First-principles data

| Formula | Space group | Theory | Result |
|---|---|---|---|
| InGa2AlSb4 | I-4 | DFT (r2SCAN) | unit cell volume (16 atoms) 487.5 Å³; volume per atom 30.47 Å³ |
| CCa₄OPb₂Y₂ | P4/mmm | revTPSS | unit cell volume (10 atoms) 233.4 Å³; volume per atom 23.34 Å³ |